trigonal La2Au4ZnSn (space group No. 164) was studied in r2SCAN, where its N_5d(E_F) of La in states/(eV·La atom) equals 1.20, its N_4f(E_F) of La in states/(eV·La atom) equals 0.13, its N_5d(E_F) of Au in states/(eV·Au atom) equals 0.095, its N_3d(E_F) of Zn in states/(eV·Zn atom) equals 0.006, its N_5s(E_F) of Sn in states/(eV·Sn atom) equals 0.049 and its N_5p(E_F) of Sn in states/(eV·Sn atom) equals 0.84.